Computed values

compound  symmetry  case  theory  remark  result
InPSe2S2  P1  -  r2SCAN+rVV10  -  shear modulus 13.4 GPa; Young's modulus 34.1 GPa; Poisson ratio 0.27; density 3.93 g/cm³; hydrostatic bulk modulus 24.4 GPa; universal anisotropy index 2.3
MnRhPdIn  I-4m2  -  DFT-r2SCAN  -  states at the Fermi level 0.16 per eV per atom
Y2RuRhZn  Imm2  99Ru Mössbauer spectrum  DFT-r2SCAN  -  isomer shift against Ru metal (Ru) 0.02 mm/s; quadrupole coupling (Ru) -0.92 mm/s; field gradient Vzz (Ru) -11.8 ×10²¹ V/m²; field gradient's asymmetry (Ru) 0.53
Im-3m K(100)/Fm-3m PbS(100)  -  -  r2SCAN+rVV10  -  shortest distance across 3.06 Å
W4Mo2C3Si3  P3m1  -  DFT-PBEsol  -  bulk modulus 294 GPa
Pt8In2As  P4/mmm  -  DFT-r2SCAN  -  colour CIELAB (L*) 85; colour CIELAB (a*) 0.00; colour CIELAB (b*) 3; colour CIELAB (C*) 3
RbBi2(SeO3)F5  P2_1/c  -  DFT-r2SCAN  -  formation energy -2.10 eV per atom
SnHfSiGeO7  P1  -  DFT-r2SCAN  doubtful: the cell and its end members may not have kept one structure  energy of mixing from SnHfGe2O7 and SnHfSi2O7 in the C2 structure 2.286 meV/atom
SrZrNi2As2  P6_3/mmc  -  DFT-r2SCAN  -  quadrupole coupling size (Zr) 3.22 MHz; highest NQR line (Zr) 0.966 MHz; field gradient Vzz (Ni) 3.18 ×10²¹ V/m²; field gradient's asymmetry (Ni) 0.00; quadrupole coupling size (Ni) 12.4 MHz; highest NQR line (Ni) 6.22 MHz
ordered InSb0.5P0.5  I-42d  (001) face, terminated by half a plane of In over SbP, from the bulk band edges  DFT-HSE06  -  surface ionization energy 4.78 eV
zinc-blende GaSb  F-43m  Te on Sb's site next to a vacancy of Sb  DFT-HSE06  Te_Sb–v_Sb can rearrange into a lower defect; v_Sb(-1) can rearrange into a lower defect; v_Sb can rearrange into a lower defect  binding energy (positive if they attract) (Fermi level at the conduction band's bottom) 0.75 eV
ordered Mg0.5Cd0.5S  P-4m2  (100) face, terminated by MgS over CdS, from the bulk band edges  DFT-HSE06  -  surface ionization energy 6.74 eV
Cu7Se4  Pnma  -  r2SCANh  -  formation energy -0.20 eV per atom
Sr4CaZn  P4/mmm  -3.6% biaxial strain in (001), no Poisson relaxation  PET-MAD-S 1.6 (machine-learned potential)  -  energy relative to the unstrained cell 12.26 meV/atom; mean in-plane stress, positive in tension -1.308 GPa
CmSiS3  P2_1/c  -  DFT-r2SCAN  -  effective density of valence states at 300 K 2.1e+19 per cm³; distance to the next valence band of its spin 0.26 eV; distance to the valence top of the other spin 0.10 eV
KInTe2  I4/mcm  -  DFT-HSE06  -  computed band gap 1.72 eV
Ba3YRu2O9  P-3m1  -  DFT-r2SCAN  -  states at the Fermi level 0.18 per eV per atom
Zr3P2  Pnma  -  DFT-r2SCAN  -  interband ε2 (3 eV) 13; interband ε2 (5 eV) 9.7
BaPtZn2Sn  I4mm  -  DFT-r2SCAN  -  bulk modulus 68 GPa
Sr2LaIrO6  R-3  -  DFT-r2SCAN  -  mean phonon frequency 275 cm-1; Debye temperature of the mean phonon frequency 527 K; widest phonon gap 83 cm-1; zero point energy 51.1 meV/atom; isochoric specific heat at 298 K 0.348 J/(g K)
BiInAl2S6  C2/c  -  DFT-r2SCAN  -  computed least direct gap with spin-orbit coupling 2.00 eV
CoPt2Ge4  C2/m  -  DFT-r2SCAN  -  bulk modulus 136 GPa
VAu3  P4/nmm  (110) surface, 6.6 Å film  DFT-PBEsol  -  net magnetic moment 0.23 μB per atom
Sr2Cu2CoAlO7  Ima2  -  r2SCAN+U  -  distance to the next valence band of its spin 0.02 eV
Zr3N4  R-3m  -  BEEF-vdW  -  lowest optical phonon at the zone centre (negative if imaginary) 65.73 cm⁻¹
V4ZnGaC2  P-6m2  -  DFT-r2SCAN  -  states at the Fermi level per eV per atom of its element (V 3d) 0.89; states at the Fermi level per eV per atom of its element (Zn 3d) 0.024; states at the Fermi level per eV per atom of its element (Ga 4s) 0.010; states at the Fermi level per eV per atom of its element (Ga 4p) 0.16; states at the Fermi level per eV per atom of its element (C 2p) 0.042
α-PbO2-type tin(IV) oxide  Pbcn  carbon substitutional on oxygen (C(O))  r2SCAN with HSE06 band edges  further charges may be stable  transition level above valence band (+4/+2) 1.99 eV; transition level below conduction band (+4/+2) 1.14 eV; transition level above valence band (+2/+1) 2.16 eV; transition level below conduction band (+2/+1) 0.97 eV; transition level above valence band (+1/0) 2.77 eV; transition level below conduction band (+1/0) 0.37 eV
Tl2CrO4  C2/m  -  DFT-r2SCAN  -  highest phonon frequency 942 cm-1; highest longitudinal phonon frequency at gamma 942 cm-1; mean phonon frequency 299 cm-1; Debye temperature of the mean phonon frequency 573 K; widest phonon gap 456 cm-1; zero point energy 55.5 meV/atom
cubic gallium monophosphide  -  nitrogen-tellurium pair (N(P)–Te(P))  DFT-HSE06  -  metastable transition level above valence band (+1/0) 1.97 eV; metastable transition level below conduction band (+1/0) 0.26 eV
LaYGe2  Amm2  -  DFT-r2SCAN  -  computed band gap 0.00 eV
Hf–O glass (33.3 at.% Hf and 66.7 at.% O)  -  carbon interstitial (C(i)), mean value for the sites sampled  DFT-HSE06  this method missed its lab check; a learned potential made the glass  vertical level above valence band (charge -1 to 0) 2.13 eV; vertical level below conduction band (charge -1 to 0) 3.48 eV; vertical level above valence band (charge -1 to -2) 4.96 eV; vertical level below conduction band (charge -1 to -2) 0.66 eV; vertical level above valence band (charge -2 to -1) 2.10 eV; vertical level below conduction band (charge -2 to -1) 3.52 eV
MnAg3Se4  I-42m  magnetic ordering: ferromagnetic  DFT-PBEsol  -  lattice constant a 5.849 Å; lattice constant c 11.14 Å; density 6.051 g/cm³; mean distance to the nearest neighbour 2.384 Å